First-principles data

Formula; Symmetry; Method; Remark; Total spin moment [μB per formula unit]
BaV4O10; C2/m; DFT (r2SCAN); -; 0.00
GaAl4 intermetallic; #164; DFT (r2SCAN); -; 0.00
BaTiP2; Pnma; DFT (r2SCAN); -; 0.00
SrNiBN; P4/nmm; DFT (PBE); -; 0.00
CsCeIO6; P312; r2SCAN+rVV10; -; 0.00
MnZnSe2 (manganese zinc selenide); #160; DFT (PBEsol); not the ground state; 5.0
Cu2KGeSe4; #121; r2SCAN+rVV10; the magnetic order is undecided; 0.36
InNb3O9 (indium niobium oxide); #9; DFT (r2SCAN); -; 0.00
NiNa2C2O6; #148; PBE+U; -; 0.00
VOSe; #62; r2SCAN+rVV10; -; 1.5
Cd5Hg4Se4S5; #21; r2SCAN+rVV10; -; 0.00
FeC6H2O4N2·2H2O; P-1; r2SCAN+rVV10; -; 0.00
manganese(III) oxide; #163; r2SCAN+U; -; 0.00
K2VF5 (potassium vanadium fluoride); #123; r2SCAN+U; -; 0.00
BiCrTiO5; C2/m; DFT (r2SCAN); -; 0.00
lead fluorobromide; #129; PBE0; -; 0.00
Ga20Y11SbO48; #22; r2SCANh; -; 0.00
InOsO4 (indium osmium oxide); #113; DFT (r2SCAN); -; 0.00
Th4Ga3Pd11La2O10; #64; DFT (r2SCAN); -; 0.00
Ti4Co9Al3 intermetallic; #221; DFT (r2SCAN); -; 9.78
Ca2NiCoN2 (calcium nickel cobalt nitride); #132; DFT (r2SCAN); -; 0.00
KNa5O3; C2/m; DFT (PBE); -; 0.00
Co2NiGa intermetallic; #123; DFT (PBEsol); other calculations of this phase find no net moment; 2.95
MnNi2Zn intermetallic; #47; r2SCAN+rVV10; another spin order may be lower; 4.72
ilmenite CdTiO3; R-3; DFT (r2SCAN); -; 0.00
PbMnVO5; Pbam; DFT (r2SCAN); -; 0.00
CsBiO2; C2/c; hybrid DFT (HSE06); -; 0.00
VRu4Be3 intermetallic; #229; DFT (r2SCAN); -; 0.00
Sr2MnOsO6 (strontium manganese osmium oxide); #12; DFT (r2SCAN); -; 1.0
Fe2Ni intermetallic; #62; DFT (r2SCAN); -; 6.32
ZnFeTiP3O12; #161; r2SCAN+U; -; 0.00
CoO; C2; r2SCAN+U; the magnetic order is undecided; 0.03